Simulation summary

r2SCAN meta-GGA gives CuF6GaRb (#149) a volume of the unit cell of 145.0 Å³, a number of formula units Z of 1 and a volume per atom of 16.11 Å³.
r2SCAN meta-GGA predicts that weberite-type La3O7Ta has a unit cell volume (44 atoms) of 660.0 Å³ and a volume per atom of 15.00 Å³.
GGA-PBE gives Pt2GeSi (Pmc21) a volume of the unit cell (8 atoms) of 129.2 Å³ and a volume per atom of 16.15 Å³.
GGA-PBE predicts that FeB-type TiSi (Pnma) has a volume of the unit cell (8 atoms) of 119.3 Å³ and a volume per atom of 14.91 Å³.
r2SCAN meta-GGA predicts that cubic Rb3Bi (Fm-3m) has a unit-cell volume (Z = 4) of 729.2 Å³.
r2SCAN meta-GGA gives Pt3Se4 (P2/m) a cell volume of 153.8 Å³, a number of atoms in the cell of 7 and a volume per atom of 21.97 Å³.
r2SCAN meta-GGA predicts that Eu6O2PbSn (#123) has a cell volume V (Z = 1) of 252.6 Å³.
MS-B86bl gives ZrAuLi (I4mm) a volume of the conventional unit cell (6 atoms) of 106.3 Å³ and a volume per atom of 17.72 Å³.
r²SCAN+rVV10 gives O3Pr3Sb (#12) a unit cell volume of 598.9 Å³, a number of atoms in the cell of 28 and a volume per atom of 21.39 Å³.
vdW-DF2 predicts that PtSi2 (#225) has a unit cell volume (12 atoms) of 215.4 Å³.
B3LYP predicts that GeLi2PbS4 (#121) has a cell volume of 353.3 Å³ and a number of formula units Z of 2.
WC gives AlB3N4 (#115) a unit cell volume of 55.36 Å³, a number of atoms in the cell of 8 and a volume per atom of 6.920 Å³.
PET-OMAD-S (machine-learned potential) gives rhombohedral Bi a cell volume V (hexagonal axes) of 206.5 Å³ and a number of atoms in the cell of 6.
GGA-PBEsol predicts that Ag2InGaTe4 (I-42m) has a cell volume (16 atoms) of 502.4 Å³ and a volume per atom of 31.40 Å³.
r²SCAN-L gives AlMo4Ti5 (#123) a cell volume V of 159.6 Å³, a number of formula units Z of 1 and a volume per atom of 15.96 Å³.
r2SCAN meta-GGA gives Nb10O23 (#12) a cell volume V of 918.1 Å³ and a number of atoms in the cell of 66.
r²SCAN+rVV10 gives NbP2S8 (#64) a unit cell volume (88 atoms) of 2248 Å³.
r²SCAN+U predicts that Ca9FeNi8O18 (#12) has a conventional cell volume (72 atoms) of 806.4 Å³.
GGA-PBE gives CuH (#186) a cell volume V of 32.76 Å³ and a number of atoms in the cell of 4.
PET-MAD-S 1.6 (machine-learned potential) predicts that CdCu2Li (#194) has a volume of the conventional unit cell (Z = 2) of 118.8 Å³.
r2SCAN meta-GGA predicts that Mn3Al4 (C2/m) has a conventional cell volume of 201.7 Å³, a number of formula units Z of 2 and a volume per atom of 14.41 Å³.
r2SCAN meta-GGA predicts that DyGaSb2 (#63) has a volume of the unit cell (16 atoms) of 419.2 Å³.
r2SCAN meta-GGA predicts that Gd2NaO6Os (#14) has a volume of the conventional unit cell (Z = 2) of 250.4 Å³.
PBE0 predicts that O48Sc23TcY8 (#3) has a cell volume (80 atoms) of 1004 Å³.